1. CuO3V (Cmcm, orthorhombic): HSE06 unit-cell volume 285.0 Å³, number of formula units Z 4, volume per atom 14.25 Å³
2. Cs2Te2 (Cmmm, orthorhombic): r2SCAN+rVV10 unit-cell volume (Z = 2) 353.6 Å³
3. Mg2STe (R3m, rhombohedral): MACE-MPA-0 (machine-learned potential) unit-cell volume (hexagonal axes, 24 atoms) 689.8 Å³
4. Ba2O6TeZn (Fm-3m, cubic): r²SCAN unit-cell volume 540.8 Å³, number of formula units Z 4